Calculated properties

CuHg2NiF8 in P-1, triclinic; r²SCAN+U; VB1–VB2 splitting in the spin channel of the VBM: 0.00 eV
LiSrPuCl6 in P-31c; r²SCAN+rVV10; VB1–VB2 splitting in the spin channel of the VBM: 0.00 eV; energy offset to the valence-band maximum of the other spin channel: 2.46 eV
Na2UGeSe4 in P2/m, monoclinic; r²SCAN+rVV10; VB1–VB2 splitting in the spin channel of the VBM: 0.37 eV
Ba3BiN2 in Cmcm, orthorhombic; r²SCAN+rVV10; VB1–VB2 splitting in the spin channel of the VBM: 0.22 eV